With DFT-PBEsol, we obtain for Fe2Pt3Ni2 (Cm) (remark: another spin order may be lower) a magnetic moment of 7.83 μB per formula unit.
With DFT-PBE, we obtain for NaPa2As3 (P-3m1) a total spin moment of 0.00 μB per formula unit.
With DFT-r2SCAN, we obtain for MgYFe4 (F-43m) a magnetic moment of 9.29 μB/formula unit.
Calculations on TiV2NbO8 (C222) with DFT-PBEsol (remark: another spin order may be lower) yield a net moment per formula unit of 2.92 μB.